At the r2SCAN+rVV10 level, orthorhombic Cu2CdSiTe2S2 [Fmm2] shows a total magnetic moment per atom of 0.0 Bohr magnetons per atom.
At the DFT (LDA) level, cubic LaPdSb [F-43m] shows a calculated smallest valence-to-conduction band gap at the same k-point of 1.041 eV.